Calculated properties

Q: What does DFT (LDA) give for GaAlO3 (R3c, No. 161)?
A: The cell volume (hexagonal axes) is 266.6 Å³ and the number of atoms in the cell is 30.

Q: What does PET-OMat-S+D3(BJ) (machine-learned potential) give for Ba2ZrTiO6 (P4/mmm, No. 123)?
A: The cell volume V is 139.3 Å³, the number of formula units Z is 1 and the volume per atom is 13.93 Å³.

Q: What does DFT-PBEsol give for Co2Pd6Ni (Fmmm, No. 69)?
A: The cell volume is 479.9 Å³ and the number of atoms in the cell is 36.

Q: What does DFT (LDA) give for P (R-3m, No. 166)?
A: The unit-cell volume (hexagonal axes) is 525.4 Å³ and the number of atoms in the cell is 24.